DFT results

formula & symmetry & system & theory & calculated bandgap of the photodiode absorber [eV] \\
\hline
monoclinic YMo2SbO9 & C2/c & - & HSE06, with r2SCAN's spin-orbit correction & 4.22 \\
orthorhombic Sc3InO6 & Pcca & wavelength: 193, thickness: 1200, diameter: 40, bias: 3, gap: HSE06, bands: semilocal & HSE06, with r2SCAN's spin-orbit correction & 5.00 \\
monoclinic ScVTe2O8 & P2_1/c & - & HSE06, with r2SCAN's spin-orbit correction & 3.99 \\